First-principles data

1. Y<sub>2</sub>Pt<sub>3</sub>CuGe<sub>4</sub> (space group P-4m2), neutral copper-on-yttrium antisite, periodic cell with 30 atoms: HISS near-Fermi-level density of states (DOS, window half-width ≈ 0.4 eV) 0.323 states/eV per atom
2. VMo<sub>2</sub>PtTe<sub>8</sub> (space group P2/m): LDA near-Fermi-level density of states (DOS, window half-width ≈ 0.4 eV) 0.687 states/eV per atom, spin polarization near E<sub>F</sub> 17.17 %, maximum local spin moment 1.340 μB
3. Ni<sub>3</sub>Al<sub>2</sub> (space group Fdd2): LDA near-Fermi-level density of states (DOS, window half-width ≈ 0.4 eV) 0.610 states/eV per atom
4. WGe<sub>2</sub> (space group I4/mmm): revTPSS near-Fermi-level density of states (DOS, window half-width ≈ 0.4 eV) 0.255 states/eV per atom
5. Ir<sub>3</sub>InAl<sub>2</sub> (space group P4/mmm), silver dopant on an indium site, 1/4 substitution: r2SCAN+SOC near-Fermi-level density of states (DOS, window half-width ≈ 0.4 eV) 0.257 states/eV per atom
6. cubic perovskite BaNbO3 (space group Pm-3m), Li substituting for Nb, 1 in 8: HSE06 (remark: doubtful) near-Fermi-level density of states (DOS, window half-width ≈ 0.4 eV) 0.121 states/eV per atom
7. HfVGe (space group P4/nmm): AM05 near-Fermi-level density of states (DOS, window half-width ≈ 0.4 eV) 0.465 states/eV per atom
8. hexagonal Nb<sub>5</sub>Si<sub>3</sub>, cobalt dopant on a silicon site, 1/12 substitution: r2SCAN+rVV10 near-Fermi-level density of states (DOS, window half-width ≈ 0.4 eV) 0.657 states/eV per atom
9. Ta2RhAu3 (space group Pm): HSE06 near-Fermi-level density of states (DOS, window half-width ≈ 0.4 eV) 0.480 states/eV per atom, enthalpy of mixing ΔH<sub>mix</sub> from the Cmcm end members TaRh<sub>2</sub> and TaAu<sub>2</sub> 37.99 meV per atom
10. Hf4AlC3 (space group P63/mmc), on the lattice of Hf4InC3: LDA (VWN) near-Fermi-level density of states (DOS, window half-width ≈ 0.4 eV) 0.235 states/eV per atom
11. AlGa2HgY (space group No. 22): HSE12 near-Fermi-level density of states (DOS, window half-width ≈ 0.4 eV) 0.302 states/eV per atom
12. ordered Mo<sub>0.5</sub>W<sub>0.5</sub>N (space group P-6m2), superlattice with 4/4 periodicity: PBEsol near-Fermi-level density of states (DOS, window half-width ≈ 0.4 eV) 0.538 states/eV per atom
13. A15 Ti<sub>3</sub>Ir, molybdenum dopant on an iridium site, 1/8 substitution: vdW-DF near-Fermi-level density of states (DOS, window half-width ≈ 0.4 eV) 1.403 states/eV per atom
14. TiSb<sub>2</sub>P<sub>2</sub> (space group Amm2): PBEsol near-Fermi-level density of states (DOS, window half-width ≈ 0.4 eV) 0.474 states/eV per atom, Voigt–Reuss–Hill shear modulus 36.40 GPa, E<sub>VRH</sub> 94.47 GPa, highest Γ-point phonon frequency of the simulation cell 333.5 cm⁻¹, ν<sub>H</sub> 0.298, longitudinal sound speed in the polycrystalline material 4.744 km/s
15. Ta<sub>2</sub>NbMo<sub>3</sub> (space group C2/m): PBEsol near-Fermi-level density of states (DOS, window half-width ≈ 0.4 eV) 0.690 states/eV per atom
16. MgCoAgIn (space group P-42m): PBEsol near-Fermi-level density of states (DOS, window half-width ≈ 0.4 eV) 0.648 states/eV per atom, spin polarization near E<sub>F</sub> -30.75 %, maximum local spin moment 1.124 μB
17. ordered BaSi<sub>1.5</sub>Ge<sub>0.5</sub> (space group Imm2): LDA near-Fermi-level density of states (DOS, window half-width ≈ 0.4 eV) 0.521 states/eV per atom
18. Ca3LaRh4Sn8 (space group Cm), at 3 GPa: HISS near-Fermi-level density of states (DOS, window half-width ≈ 0.4 eV) 0.254 states/eV per atom
19. BaAgAlGe2 (space group I-4m2): MGGAC near-Fermi-level density of states (DOS, window half-width ≈ 0.4 eV) 0.240 states/eV per atom
20. Ta<sub>4</sub>Mo (space group P-1): LAK near-Fermi-level density of states (DOS, window half-width ≈ 0.4 eV) 0.893 states/eV per atom
21. TaIr2 (space group I41/amd): OFR2 near-Fermi-level density of states (DOS, window half-width ≈ 0.4 eV) 0.498 states/eV per atom
22. V<sub>3</sub>Mo<sub>3</sub>Si<sub>2</sub> (space group R32), superlattice with 1/1 periodicity: LDA near-Fermi-level density of states (DOS, window half-width ≈ 0.4 eV) 0.518 states/eV per atom
23. Ti<sub>3</sub>TaC<sub>2</sub> (space group R-3m): N12 near-Fermi-level density of states (DOS, window half-width ≈ 0.4 eV) 0.659 states/eV per atom
24. Ta<sub>4</sub>HfSSe<sub>9</sub> (space group R3m): rVV10 near-Fermi-level density of states (DOS, window half-width ≈ 0.4 eV) 0.607 states/eV per atom